{"formula": "H4 Pd1 Rb2", "sg": "I4/mmm", "xc": "PBEsol", "cell volume V [Å³]": 289.5, "number of atoms in the cell": 14}
{"formula": "Se1 Sr2 Te1", "sg": "R3m", "xc": "PBEsol", "unit cell volume (hexagonal axes, 12 atoms) [Å³]": 398.1}